Calculated properties

[the RPA on the bulk modulus (on r2SCAN's orbitals)] Mg₂Be₂ON₂ (R-3m, No. 166): bulk modulus in the random-phase approximation = 189 GPa
[the RPA on the bulk modulus (on r2SCAN's orbitals)] chalcopyrite CuAlS₂: bulk modulus in the random-phase approximation = 81 GPa; vs measured: bulk modulus = 94 GPa (chalcopyrite)
[the RPA on the bulk modulus (on r2SCAN's orbitals)] Nb3P2 (P4/m): bulk modulus in the random-phase approximation = 198 GPa